Calculations on dioptase (CuSiO3·H2O) with PBE0 (remark: in its own antiferromagnetic order) yield a net moment of 0.00 μB/formula unit.
With r2SCAN+U+rVV10, we obtain for Cs3MoCl6 [P-31c, no. 163] a net moment of 3.0 μB/formula unit.
Calculations on pseudowollastonite-type YSiO2N [C2/c, no. 15] with r2SCAN yield a net moment of 0.00 μB/formula unit.
With r2SCAN, we obtain for Ca2PbGe2 [P4/mbm, no. 127] a net moment of 0.00 μB/formula unit.
Calculations on KAs4O6Br [P6/mmm, no. 191] with r2SCAN+rVV10 yield a net moment of 0.00 μB/formula unit.
With SCAN, we obtain for ScAl3C3 [Pnma, no. 62] a net moment of 0.00 μB/formula unit.
With PBE, we obtain for Rb2SnAs2 [Ibam, no. 72] a net moment of 0.00 μB/formula unit.
Calculations on NaZr2S3 [P-3m1] with r2SCAN yield a net moment of 0.00 μB/formula unit.
With BLYP, we obtain for manganese bismuth telluride [R-3m, no. 166] (remark: it relaxed far from the starting structure; in its own antiferromagnetic order) a net moment of 0.00 μB/formula unit.
With PBEsol, we obtain for Ba2FeO3 [Immm, no. 71] (remark: other calculations of this phase find no net moment) a net moment of 2.66 μB/formula unit.
With PBEsol, we obtain for VAu2Ag6 [C2/m] (remark: not the ground state) a net moment of 2.62 μB/formula unit.
Calculations on Mg3Mn(BF4)8 [C2/m, no. 12] with r2SCAN+rVV10 (remark: the magnetic order is undecided) yield a net moment of 5.00 μB/formula unit.
With r2SCAN, we obtain for C15 HfZn2 [Fd-3m] a net moment of 1.03 μB/formula unit.
Calculations on AsP3 [Pm, no. 6] with vdW-DF3-opt2 yield a net moment of 0.00 μB/formula unit.
Calculations on Cs2SrSnI6 [Fm-3m, no. 225] with r2SCAN+rVV10 yield a net moment of 0.00 μB/formula unit.
With r2SCAN+U, we obtain for SrLaCr2O6 [P1] a net moment of 0.00 μB/formula unit.
With r2SCAN+D4, we obtain for ThZrIr2Sb2 [Pmn21, no. 31] a net moment of 0.00 μB/formula unit.
With PBE+D3(BJ), we obtain for VSn2S3Se3 [P3m1, no. 156] (remark: another spin order may be lower) a net moment of 1.04 μB/formula unit.
Calculations on LaYMgO4 [P4122, no. 91] with r2SCAN yield a net moment of 0.00 μB/formula unit.
With PBEsol, we obtain for BaPd2Cd2 [I4/mmm] a net moment of 0.00 μB/formula unit.
With r2SCAN+U+rVV10, we obtain for CoSbF6 [P1, no. 1] a net moment of 0.00 μB/formula unit.
Calculations on cubic perovskite barium ruthenium trioxide [Pm-3m, no. 221] with PBEsol (remark: doubtful) yield a net moment of 1.67 μB/formula unit.
Calculations on Co5Ge3 [C2/c] with r2SCAN yield a net moment of 0.00 μB/formula unit.
Calculations on URu2Si2 [I4/mmm, no. 139] with HSE06+D3 yield a net moment of 2.61 μB/formula unit.
With r2SCAN, we obtain for Y3BPI [P3m1, no. 156] (remark: the magnetic order is undecided) a net moment of 0.00 μB/formula unit.
With PBE+U, we obtain for Ag2NiMn3O8 [P63mc, no. 186] (remark: another spin order may be lower) a net moment of 11.00 μB/formula unit.
With r2SCAN, we obtain for Mn2FeNiCu [Cmmm, no. 65] a net moment of 0.00 μB/formula unit.
With HSEsol, we obtain for BaMgOTe [P63mc] a net moment of 0.00 μB/formula unit.
Calculations on Ta3NbAs4 [Pmm2, no. 25] with r2SCAN yield a net moment of 0.00 μB/formula unit.
With PBE, we obtain for BaIrP [P213, no. 198] a net moment of 0.00 μB/formula unit.
With r2SCAN, we obtain for NbSb [P-6m2, no. 187] a net moment of 0.00 μB/formula unit.
With r2SCAN+U, we obtain for Ti8O15 [P-1, no. 2] a net moment of 0.00 μB/formula unit.